Computed values

Cs12 F16 Hf1 Si1 Te2 (Cmmm, orthorhombic) was studied in r²SCAN+rVV10, where its calculated band gap equals 3.03 eV.
Ca1 Mg1 Se2 (R-3m, rhombohedral) was studied in DFT-PBEsol, where its lowest optical phonon at the zone centre (negative if imaginary) equals 116.4 cm⁻¹, its mean electronic relative permittivity equals 6.240, its mean lattice thermal conductivity at 300 K equals 6.470 W/(m K), its lattice thermal conductivity across the c axis at 300 K equals 6.088 W/(m K), its lattice thermal conductivity along the c axis at 300 K equals 7.234 W/(m K) and its mean lattice thermal conductivity at 300 K with a single isotope of each element equals 6.745 W/(m K).
Ge1 I2 Sc2 (R-3m, rhombohedral) was studied in r²SCAN+rVV10, where its calculated band gap equals 0.16 eV.
Te1 Tl1 (I4/mcm, tetragonal) was studied in r²SCAN+rVV10, where its unscreened plasma energy of free electrons equals 2.43 eV, its least unscreened plasma energy over polarisations equals 1.27 eV, its lowest plasmon equals 12.12 eV, its sunlight absorbed by an opaque piece equals 49 %, its daylight through a 10 nm film equals 23 % and its width of hyperbolic range equals 0.37 eV.
H3 Na1 O6 Se2 (P2<sub>1</sub>/c, monoclinic) was studied in rev-vdW-DF2, where its volume equals 11.8 Å³/atom.
LaMg2CuAu4 (R-3m) was studied in DFT (r2SCAN), where its mean Bader charge (La) equals 1.69 e, its mean Bader charge (Mg) equals 1.59 e, its mean Bader charge (Cu) equals 0.21 e and its mean Bader charge (Au) equals -1.27 e.
C2 Hf1 Mo3 N2 (P-3m1, trigonal) was studied in DFT (r2SCAN), where its calculated band gap equals 0.00 eV.
Ba2 Co1 O6 Ru1 (Fm-3m, cubic) was studied in MACE-MPA-0 (machine-learned potential), where its volume equals 13.5 Å³/atom.